Calculated properties

| compound | symmetry | method | remark | result |
|---|---|---|---|---|
| TaC2H6SeCl5 | Cmc21, No. 36 | r2SCAN+rVV10 | - | E_hull 19 meV atom⁻¹; cohesive energy 3.91 eV/atom; calculated density 3.05 g/cm3; E_form (SOC) -0.771 eV/atom |
| NiPu2O8 | C2/m, No. 12 | r2SCAN+U | - | E_hull 256 meV atom⁻¹; calculated density 8.19 g/cm3 |
| YIrF6 | R-3, No. 148 | r²SCAN | - | E_hull 73 meV atom⁻¹; cohesive energy 5.01 eV/atom; calculated density 5.50 g/cm3; E_form (SOC) -2.958 eV/atom |
| NaLiNb2Se4 | P-3m1 | r²SCAN | - | E_hull 1 meV atom⁻¹; cohesive energy 4.42 eV/atom; calculated density 5.71 g/cm3 |
| Li4Fe3AlO8 | R-3m, No. 166 | r2SCAN+U | - | E_hull 34 meV atom⁻¹; calculated density 4.10 g/cm3 |
| C5H7N3O2S | P21/c, No. 14 | r2SCAN+rVV10 | - | E_hull 392 meV atom⁻¹; cohesive energy 4.42 eV/atom; calculated density 1.61 g/cm3 |
| AcZnPuO6 | P312, No. 149 | r2SCAN+U | - | E_hull 90 meV atom⁻¹; calculated density 7.73 g/cm3 |
| SrCaGe2N4 | I-4 | r²SCAN | - | E_hull 27 meV atom⁻¹; cohesive energy 4.59 eV/atom; calculated density 4.97 g/cm3 |
| EuMg2Sb2 | P-3m1, No. 164 | r2SCAN+rVV10 | - | E_hull 0.0 meV atom⁻¹; cohesive energy 3.23 eV/atom; calculated density 5.07 g/cm3; E_form (SOC) -0.908 eV/atom |
| CoFe(PO4)F | Cc, No. 9 | r2SCAN+U | - | E_hull 2 meV atom⁻¹; calculated density 4.20 g/cm3 |
| CsAgSb2Cl8 | P-1 | r2SCAN+rVV10 | - | E_hull 36 meV atom⁻¹; cohesive energy 2.90 eV/atom; calculated density 3.65 g/cm3; E_form (SOC) -1.228 eV/atom |
| BaPrNpO6 | P-31c, No. 163 | r²SCAN | 4f levels left out | E_hull 106 meV atom⁻¹; calculated density 6.14 g/cm3 |